Simulation summary

DFT (r2SCAN) predicts that La₂Co₄AlGe₃ in P4̄m2 has a crystallographic density D_x of 7.29 g/cm3.
DFT (r2SCAN) gives AgCu₂GeSe₄ in I4̄2m a number of electrons in occupied 4p states per Ge atom of 2.2, a number of electrons in occupied 4p states per Se atom of 4.6 and a mean energy of the filled selenium 4p states measured from the Fermi level of -3.31 eV.
r²SCAN+rVV10 gives L-Mg₂NF(001)/tetragonal Ca₄As₂O(001) a work of separation per unit area of 0.79 J m-2, a minimum interfacial distance of 2.31 Å and an interface dipole of -0.50 eV.
DFT (r2SCAN) predicts that the (101̄0) face of DyAgPb in P6₃mc (top layer AgPb, then 2 Dy) has a work function Φ of 4.40 eV.